Simulation summary

| crystal | space group | system | method | result |
|---|---|---|---|---|
| Bi2NdO4I | P4/mmm | - | r2SCAN meta-GGA | rms vibrational amplitude of neodymium in the c direction at 298 K 0.092 Å; rms displacement of Nd perpendicular to c at 298 K 0.070 Å; rms vibrational amplitude of bismuth in the c direction at 298 K 0.081 Å; rms displacement of Bi perpendicular to c at 298 K 0.079 Å; rms vibrational amplitude of oxygen in the c direction at 298 K 0.098 Å; rms displacement of O perpendicular to c at 298 K 0.082 Å |
| double perovskite TaAlCa2O6 | - | holes in the valence band | r²SCAN + spin-orbit coupling | 900 K Seebeck coefficient when doped to 1e+18 carriers per cubic centimeter 900 μV K⁻¹; 900 K Seebeck coefficient when doped to 1e+19 carriers per cubic centimeter 702 μV K⁻¹; 900 K Seebeck coefficient when doped to 1e+20 carriers per cubic centimeter 504 μV K⁻¹; 900 K Seebeck coefficient when doped to 1e+21 carriers per cubic centimeter 306 μV K⁻¹ |